{"formula": "Sr2Zn(OH)6", "sg": "P21/c", "xc": "DD-r²SCANH with spin-orbit coupling", "difference between the lowest direct and fundamental band gaps (E_dir − E_g) in DD-r2SCANH [eV]": 0.00}
{"formula": "HfSnO4", "sg": "Cmmm", "xc": "DD-r²SCANH with spin-orbit coupling", "difference between the lowest direct and fundamental band gaps (E_dir − E_g) in DD-r2SCANH [eV]": 0.00}
{"formula": "LaAlF6", "sg": "R-3m", "xc": "DD-r²SCANH with spin-orbit coupling", "difference between the lowest direct and fundamental band gaps (E_dir − E_g) in DD-r2SCANH [eV]": 0.40}
{"formula": "anti-bixbyite trimagnesium dinitride", "xc": "DD-r²SCANH", "difference between the lowest direct and fundamental band gaps (E_dir − E_g) in DD-r2SCANH [eV]": 0.00}
{"formula": "LiSr2TcO6", "sg": "I4/m", "xc": "DD-r²SCANH with spin-orbit coupling", "difference between the lowest direct and fundamental band gaps (E_dir − E_g) in DD-r2SCANH [eV]": 0.02}
{"formula": "Ga2GeSe", "sg": "I-42d", "xc": "DD-r²SCANH with spin-orbit coupling", "difference between the lowest direct and fundamental band gaps (E_dir − E_g) in DD-r2SCANH [eV]": 0.00}
{"formula": "Ba4Nb2O9", "sg": "P-3c1", "xc": "DD-r²SCANH with spin-orbit coupling", "difference between the lowest direct and fundamental band gaps (E_dir − E_g) in DD-r2SCANH [eV]": 0.00}
{"formula": "zinc aluminum selenide", "sg": "Fd-3m", "xc": "DD-r²SCANH with spin-orbit coupling", "difference between the lowest direct and fundamental band gaps (E_dir − E_g) in DD-r2SCANH [eV]": 0.00}
{"formula": "LiMg2GaSe4", "sg": "I-42m", "xc": "DD-r²SCANH with spin-orbit coupling", "difference between the lowest direct and fundamental band gaps (E_dir − E_g) in DD-r2SCANH [eV]": 0.00}